Calculated properties

- K2AgP (Cmcm, #63): PBE cell volume 464.3 Å³, number of atoms in the cell 16, volume per atom 29.02 Å³
- Zr8Au (I4/mmm, #139): EAM (force field) volume of the conventional unit cell 416.2 Å³, number of formula units Z 2
- Pt2CrO7 (Pm, #6): r2SCAN+rVV10 cell volume V (Z = 8) 868.0 Å³
- NiC2N2S2 (C2/m): optB88-vdW cell volume (Z = 2) 218.5 Å³
- In3NSb2 (I-4m2): PET-OMat-S (machine-learned potential) cell volume (12 atoms) 339.9 Å³
- AuAlSiSe4 (I-4, #82): MS2 unit-cell volume 333.2 Å³, number of formula units Z 2, volume per atom 23.80 Å³
- manganese orthogermanate (Pnma, #62): r2SCAN+U volume of the unit cell (28 atoms) 342.4 Å³, volume per atom 12.23 Å³
- YMn4Al7Te16 (P-4, #81): HSE06 volume of the unit cell 922.3 Å³, number of formula units Z 1
- RuPt3Cu2Al6 (I4mm, #107): PBEsol unit cell volume 326.8 Å³, number of atoms in the cell 24
- KLi6I7 (Cmc2_1, #36): r2SCAN+rVV10 unit cell volume 1945 Å³, number of atoms in the cell 56, volume per atom 34.74 Å³
- Zr3Pd2Ni2Bi2P2 (Pm, #6): PBEsol cell volume (Z = 1) 196.5 Å³
- tetragonal zirconium dihydride: r2SCAN unit cell volume 54.94 Å³, number of formula units Z 2, volume per atom 9.157 Å³
- Ga3As2Sb (I-4m2): PBE conventional cell volume 310.0 Å³, number of formula units Z 2
- TaRu3 (Pm-3m): LDA unit cell volume 56.00 Å³, number of formula units Z 1
- W2Ru (Cmmm, #65): r2SCAN conventional cell volume (12 atoms) 183.2 Å³
- Sr2HfTiO6 (I4/m, #87): PBE volume of the conventional unit cell 261.1 Å³, number of formula units Z 2
- LaOs2P2 (P4/nmm): r2SCAN cell volume V (Z = 2) 169.2 Å³, volume per atom 16.92 Å³
- Li3ZnScS4 (Pm): PBEsol unit cell volume 318.2 Å³, number of atoms in the cell 18
- Ta2W2Ru (Fmmm, #69): r2SCAN+D3(BJ)-ATM volume of the unit cell 322.5 Å³, number of atoms in the cell 20, volume per atom 16.12 Å³
- CdHgZn2S4 (Ama2, #40): HSE06 conventional cell volume 727.1 Å³, number of formula units Z 4
- Mo8Pd (I4/mmm, #139): MACE-MPA-0 (machine-learned potential) unit cell volume (18 atoms) 282.5 Å³
- Zr4CoRu3Si4 (P-1, #2): r2SCAN unit-cell volume (12 atoms) 189.8 Å³
- ZrTe2 (P63/mmc): PBE+D3(BJ) unit cell volume 176.9 Å³, number of atoms in the cell 6
- Ti2CoB2 (Cmmm, #65): r2SCAN unit cell volume 104.7 Å³, number of formula units Z 2